## ScZr14Ta (Amm2)
r2SCAN results
Sc 3d orbital occupancy per atom: 1.7
occupied Sc 3d band center relative to the Fermi level: -1.20 eV
Zr 4d orbital occupancy per atom: 3.1
occupied Zr 4d band center relative to the Fermi level: -1.40 eV
Ta 5d orbital occupancy per atom: 4.1
occupied Ta 5d band center relative to the Fermi level: -1.53 eV

## C₁₄H₁₂N₂O₅S (P2₁)
r²SCAN+rVV10 results
formation energy relative to the convex hull: 328 meV/atom
cohesive energy per atom: 4.99 eV per atom
ρ: 1.63 g/cc

## K3InCl6 (P21/c)
r²SCAN+rVV10 results
dNN(In–Cl): 2.48 Å
dNN(K–Cl): 2.98 Å

## Zr₃Gd₄O₁₂ (P1̄)
r2SCAN results
square root of the a-axis mean-square displacement of Gd at 298 K: 0.064 Å
root-mean-square displacement of gadolinium atoms along b at 298 K: 0.065 Å
rms displacement of Gd along c at 298 K: 0.065 Å
square root of the a-axis mean-square displacement of Zr at 298 K: 0.060 Å
root-mean-square displacement of zirconium atoms along b at 298 K: 0.063 Å
rms displacement of Zr along c at 298 K: 0.065 Å

## CuAsO₄ (C2/m), As-site W
r²SCAN+rVV10 with HSE06 band edges results
remark: further charges may be stable
unpaired-spin count for q = +1: 0.00
unpaired-spin count for q = 0: 1

## Au(001) on NbB(010) (CrB structure)
r²SCAN+rVV10 results
reversible work per unit area to separate the interface into two free surfaces: 3.77 J/m2
work of adhesion Wad (at most 2γ_metal): 2.79 J/m2
θc: 0 °
interfacial separation: 1.97 Å

## amorphous Hf57Al43 oxynitride with 50% N
r²SCAN+rVV10 results
remark: a learned potential made the glass; this method failed its lab check; its conductivities tend to be low
harmonic Allen-Feldman heat conductivity at 300 K: 0.772 W/m-K
α(300 K): 0.325 mm²/s

## MgPt5Al4 (P4/mmm)
HSE06 results
calculated bandgap energy: 0.00 eV

## C₆H₆KLiO₇ (P1̄)
r²SCAN+rVV10 results
K 3p orbital occupancy per atom: 6.0
barycentre of the filled part of the K 3p band referenced to the valence band edge Ev: -10.94 eV
H 1s orbital occupancy per atom: 0.6
barycentre of the filled part of the H 1s band referenced to the valence band edge Ev: -5.20 eV
C 2p orbital occupancy per atom: 2.3
barycentre of the filled part of the C 2p band referenced to the valence band edge Ev: -5.03 eV

## Ca5Pt2Ag2 (Cmce)
r2SCAN results
Ca 3d PDOS at EF (states/eV/Ca atom): 0.39
Pt 5d PDOS at EF (states/eV/Pt atom): 0.13
Ag 4d PDOS at EF (states/eV/Ag atom): 0.019

## SnIn₂Sc (P4/mmm)
r2SCAN results
mean net atomic charge of Sc from Bader analysis: 1.41 e
mean net atomic charge of In from Bader analysis: -0.34 e
mean net atomic charge of Sn from Bader analysis: -0.73 e

## PbMg2ZnSe4 (Pm)
SevenNet-l3i5 (machine-learned potential) results
remark: without LO-TO splitting
highest-frequency Γ mode without LO–TO splitting: 261 1/cm

## Au₂La₃N (Cmcm)
r2SCAN results
heat of formation: -1.09 eV per atom

## P41212 TeO2(110) on R-3m MgAl2Se4(0001)
r²SCAN+rVV10 with HSE06 band edges results
VBM of TeO₂ relative to MgAl₂Se₄: -0.80 eV
CBM of TeO₂ relative to MgAl₂Se₄: 1.36 eV

## ZnInSb2 (I-42d)
r²SCAN+rVV10 results
ρλ figure of merit along the worst transport axis: 19.2 ×10⁻¹⁶ Ω m²

## Sr₃YB₃O₉ (R3̄), Mg at an interstitial site
r2SCAN results
voltage for inserting one magnesium atom: -1.73 V
change in cell volume induced by one extra magnesium atom: 25.8 Å^3
change in total magnetic moment of the cell on adding one Mg atom: 0.00 μ_B